Calculated properties

Cs<sub>2</sub>TeBrF<sub>6</sub> [#225] by PET-MAD-S 1.6 (machine-learned potential) => unit cell volume 1002 Å³, number of formula units Z 4
theta-Fe4Al13 [C2/m] by r2SCAN0 => cell volume V 1518 Å³, number of atoms in the cell 102, volume per atom 14.88 Å³